Simulation summary

[r2SCAN] orthorhombic CaFe4As3 (Pnma): elastic constant (C11) = 114 GPa, elastic constant (C12) = 46.1 GPa, elastic constant (C13) = 38.9 GPa, elastic constant (C22) = 138 GPa, elastic constant (C23) = 49.9 GPa, elastic constant (C33) = 150 GPa
[M06-SX] BaAg2SiSe4 (I-42m): electron effective mass = 0.18 electron masses
[LDA] cubic FeNi2O4 (Fd-3m) (remark: doubtful): magnetic moment = 0.19 μB per atom
[r²SCAN+rVV10] SrLa2MgN (P4/mmm): bulk modulus = 50 GPa
[r2SCAN] trigonal BaAcPuO6 (P-31c): sizes of spin moments (with spin-orbit coupling, Pu) = 1.07 μB, net spin moment (with spin-orbit coupling) = 0.95 μB per formula unit
[r2SCAN] trigonal SrYAu2Cu2 (P-3m1): calculated band gap = 0.00 eV
[r2SCAN] GdPdSb (P63mc): states at the Fermi level per eV per atom of its element (Gd 5d) = 0.14, states at the Fermi level per eV per atom of its element (Gd 4f) = 0.018, states at the Fermi level per eV per atom of its element (Pd 4d) = 0.038, states at the Fermi level per eV per atom of its element (Sb 5s) = 0.002, states at the Fermi level per eV per atom of its element (Sb 5p) = 0.073
[r2SCAN] Hf3FeIr2 (P4/mmm), -1.2% biaxial strain in the (001) plane (remark: doubtful): density of states within about 0.2 eV of the Fermi level = 0.510 states/eV per atom